DFT results

CuSnSbSe3 (P21/m, #11) by HSE06+SOC => thermoelectric power of the undoped crystal along its lowest-resistivity direction at 300 K -470 μV K⁻¹, thermoelectric power of the undoped crystal along its lowest-resistivity direction at 600 K 188 μV K⁻¹, thermoelectric power of the undoped crystal along its lowest-resistivity direction at 900 K 127 μV K⁻¹, intrinsic thermopower along the second most conductive direction at 300 K 317 μV K⁻¹, intrinsic thermopower along the second most conductive direction at 600 K -248 μV K⁻¹, intrinsic thermopower along the second most conductive direction at 900 K -170 μV K⁻¹
LaGa4Al (Cmcm, #63) by r2SCAN meta-GGA => N(EF) 0.39 per eV per atom
Cs4CdNi3F12 (R-3m, #166), at a temperature of 300 K by r2SCAN+U => size of cubic forces relative to harmonic forces in per cent for classical thermal motion 26, percent of heat-carrying phonon scattering due to four-phonon processes 10, off-diagonal contribution to lattice thermal conductivity in percent 18
ScWC2 (103) (Pnma, #62) by r2SCAN meta-GGA => E_vac − EF 4.10 eV
Ba2As (P-3m1) by r2SCAN+rVV10 => interlayer slip barrier per unit area 0.64 meV/Å^2, energy barrier for interlayer sliding at the more resistant gap if two exist 0.64 meV/Å^2
Mo24Si7P (Im-3, #204), dilute P impurity by r2SCAN meta-GGA => dopant solution energy -0.77 eV, E_sol(dopant) at the solubility limit 0.65 eV, dopant relaxation volume -1.2 Å^3, binding energy of the impurity-vacancy pair 0.35 eV
Na3PaU2N6 (C2/m, #12) by HSE06 hybrid DFT => theoretical Eg 3.00 eV
Ga4As3P (P-43m), C on As's site, in the growth that favours it most by r2SCAN with HSE06 band edges => defect formation enthalpy with the Fermi energy at midgap 1.30 eV